Calculated properties

formula, symmetry, case, method, remark, result
K4PdPtS4, "Cm, #8", -, N12, -, formation energy referenced to the Cmc21 phases of K2PdS2 and K2PtS2 0.014 meV atom⁻¹
calcium ferrite-type magnesium aluminum oxide, "Pnma, #62", calculated at 600 K, r2SCAN meta-GGA, -, 3rd-order/2nd-order force ratio in percent for thermal displacements with classical statistics 15; percent of heat-carrying phonon scattering due to four-phonon processes 16; tunnelling contribution as a percentage of thermal conductivity 30
V3MoS8, "Cm, #8", -, r2SCAN+rVV10, -, saturation magnetic polarisation Js 0.14 T; spin polarisation at the Fermi level -11 %
SrCoSb2, "P2_1/m, #11", -, r2SCAN+rVV10, -, density of states at the Fermi level with spin-orbit coupling 0.36 per eV per atom
Mg2Pt3Ge2, R3m, -, r2SCAN meta-GGA, -, reflectance at 450 nm 43 %; reflectance at 550 nm 55 %; reflectance at 633 nm 61 %; reflectance at 650 nm 62 %
C20H34N4O4S2, "P-1, #2", -, r2SCAN+rVV10, -, average volume of carbon atoms by Bader partitioning 8.3 Å^3; average volume of hydrogen atoms by Bader partitioning 5.9 Å^3; average volume of oxygen atoms by Bader partitioning 17.5 Å^3; average volume of nitrogen atoms by Bader partitioning 15.4 Å^3; average volume of sulfur atoms by Bader partitioning 26.2 Å^3
BaPbTiNbO6(110) slab, "F-43m, #216", -, r2SCAN meta-GGA, -, electron work function 2.93 eV
Ca3La3(BO3)5, "P6_3mc, #186", -, r2SCAN meta-GGA, -, "single-axis rms displacement u_rms (Ca, 0 K) 0.045 Å; single-axis rms displacement u_rms (La, 0 K) 0.033 Å; single-axis rms displacement u_rms (B, 0 K) 0.052 Å; single-axis rms displacement u_rms (O, 0 K) 0.059 Å"
ScFeSi2, Pbam, -, r2SCAN meta-GGA, -, ΔHf -0.56 eV per atom
Cu2Au8Ge, "Immm, #71", -, r2SCAN meta-GGA, -, real part of the relative permittivity at 633 nm -14; imaginary part of the relative permittivity at 633 nm 15
Ba5Sb3F, "I4/mcm, #140", "barium vacancy (Vac_Ba) diffusion, ion charge: 2, path: the easiest", r2SCAN+rVV10 on a learned potential's paths, -, migration barrier 0.74 eV
Ge4SSeTe2, "R-3m, #166", at p = 1.5 GPa, r2SCAN meta-GGA, -, V/N 23.1 A^3/atom
K2LaCl5, Pnma, -, r2SCAN+rVV10, -, electron density-of-states effective mass 32 m0; NC (300 K) 4.5e+21 cm⁻³; spacing of the two lowest CBs 0.00 eV; hole mass 4.1 m0; valence band DOS mass 7.5 m0; effective density of states for holes at room temperature 5.1e+20 cm⁻³
Sc4SeS5, "C2/m, #12", -, r2SCAN meta-GGA, -, maximum phonon frequency 426 1/cm; frequency of the highest longitudinal optical (LO) mode at the Γ point 426 1/cm; first moment of the normalized phonon density of states 212 1/cm; θD (from mean phonon frequency) 406 K; largest gap in the phonon spectrum 0 1/cm; zero-point vibrational energy 39.4 meV atom⁻¹
Rh3CuGa2, "P-3m1, #164", -, r2SCAN meta-GGA, -, main component Vzz of the EFG tensor at Cu -0.30 ×10²¹ V/m²; asymmetry parameter η of the Cu EFG tensor 0.00; absolute value of the nuclear quadrupole coupling constant of copper 1.59 MHz; highest pure quadrupole resonance frequency of copper 0.793 MHz; main component Vzz of the EFG tensor at Ga 1.25 ×10²¹ V/m²; asymmetry parameter η of the Ga EFG tensor 0.00
C12H8FeN10, C2/m, -, r2SCAN+rVV10, -, E_hull 322 meV atom⁻¹; cohesive energy 5.13 eV per atom; mass per unit volume 1.68 g/cm³
CaGa2P2, "P6_3/mmc, #194", small electron polaron, r2SCAN meta-GGA, no self-trapped carrier was found, trapping energy 0.00 eV
C16H18CdN12O2S2, P-1, -, r2SCAN+rVV10, -, effective mass of electrons at an angle of 18° to the crystallographic b axis 11 m0; me* at 25° from a 15 m0; me* (4° from [111]) 26 m0
Zr3Fe, Immm, -, r2SCAN meta-GGA, -, Zr 4d partial density of states at the Fermi level per eV per Zr atom 0.85; Fe 3d partial density of states at the Fermi level per eV per Fe atom 0.45
La2Ag3Au4, "Fmmm, #69", -, r2SCAN meta-GGA, -, density of states at the Fermi level with spin-orbit coupling 0.57 per eV per atom
CoCu7, "Fm-3m, #225", -, r2SCAN meta-GGA, -, N(EF) 0.31 per eV per atom
CuCd2InS4, "I-42m, #121", -, HISS, -, computed VBM–CBM gap 2.11 eV
BaSr3Ca8, Cm, -, r2SCAN meta-GGA, -, V/N 48.0 A^3/atom
CuInCr4S8, F-43m, "(110) surface, ending in S over CrS and CuInCr2S4, from the bulk band edges", HSE06 hybrid DFT, -, surface ionisation energy 6.30 eV
CoNi2Si3P6, "C2, #5", -, DFT-LDA, doubtful: it includes the strain energy of another functional's geometry, formation energy referenced to the P-4m2 phases of NiSiP2 and CoSiP2 1.574 meV atom⁻¹
LiCa2Br5, "Cmcm, #63", -, r2SCAN+rVV10 shifted to the HSE06 gap, -, n(0) 1.72; ε∞ 2.95; index of refraction n for 589 nm light 1.75; long-wavelength Δn 0.013; Δn(589 nm) 0.013; Abbe number 34
In6MoO12, R-3, -, GW (G0W0@r2SCAN), -, computed VBM–CBM gap 3.62 eV
Fe3PdPt12, "P4/mmm, #123", -, r2SCAN meta-GGA, -, site-resolved magnetic moment (Pd) 0.11 μB
L12 NbRu3, -, calculated at 600 K, r2SCAN meta-GGA, -, 3rd-order/2nd-order force ratio in percent for thermal displacements with classical statistics 23; percent of heat-carrying phonon scattering due to four-phonon processes 32; tunnelling contribution as a percentage of thermal conductivity 3
Zr2TaN3, "Immm, #71", at the lattice parameters of Zr2VN3, DFT (PBEsol), -, computed VBM–CBM gap 0.00 eV
SrSn2, "R-3m, #166", -, r2SCAN+rVV10, -, mass per unit volume 5.41 g/cm³; formation energy ΔEcp relative to the most competing phases -35 meV atom⁻¹; cohesive energy 3.59 eV per atom; total density of states (TDOS) at EF 0.08 per eV per atom
yttrium niobate, "C2/m, #12", -, DFT (PBEsol), doubtful, reciprocal of the direction-averaged inverse hole effective mass 8.272 m0